Computed values

Formula & Space group & Functional & Remark & Result \\
\hline
RuAl5 & P4/mmm & r²SCAN & - & cell volume V (6 atoms) 91.14 Å³; volume per atom 15.19 Å³ \\
RaCr5Se8 & C2/m & r²SCAN & - & cell volume V 615.2 Å³; number of atoms in the cell 28; volume per atom 21.97 Å³ \\
Y2ZrN3 & P-3m1 & r²SCAN & - & cell volume V 81.66 Å³; number of atoms in the cell 6; volume per atom 13.61 Å³ \\
Ga5AlN4As2 & P3m1 & PET-OMat-S (machine-learned potential) & - & cell volume V 179.1 Å³; number of formula units Z 1; volume per atom 14.92 Å³ \\
MgCd3Mn4O8 & P3m1 & PBEsol & not the ground state & cell volume V (16 atoms) 223.8 Å³; volume per atom 13.99 Å³ \\
tetragonal MgTe$_{3}$ & No. 113 & PET-OMat-S (machine-learned potential) & - & cell volume V 283.8 Å³; number of atoms in the cell 8 \\
MgCu$_{2}$ Laves phase & - & optB88-vdW & - & cell volume V (Z = 8) 347.3 Å³; volume per atom 14.47 Å³ \\
trigonal ScS$_{2}$ & No. 164 & PBE & - & cell volume V (Z = 1) 68.25 Å³ \\
rhombohedral Zr$_{2}$CN & No. 166 & r²SCAN & - & cell volume V (hexagonal axes) 150.8 Å³; number of formula units Z 3 \\
ScVO4 & Cmcm & HSE06 & - & cell volume V (Z = 4) 315.3 Å³ \\
orthorhombic Zr$_{2}$NiP & No. 38 & GAM & - & cell volume V 130.6 Å³; number of formula units Z 2 \\
Zn3Mo2O9 & P21/m & r2SCAN+rVV10 & - & cell volume V (28 atoms) 399.8 Å³ \\
rhombohedral TiCrC & No. 160 & PBEsol & - & cell volume V (hexagonal axes) 99.43 Å³; number of formula units Z 3; volume per atom 11.05 Å³ \\
CsKIn2O2 & Cm & LDA & - & cell volume V 287.9 Å³; number of atoms in the cell 12 \\
wurtzite MgTe & No. 186 & MACE-MPA-0 (machine-learned potential) & - & cell volume V 137.9 Å³; number of atoms in the cell 4 \\
Na2CdGe2S6 & Cc & rVV10 & - & cell volume V (Z = 4) 1074 Å³ \\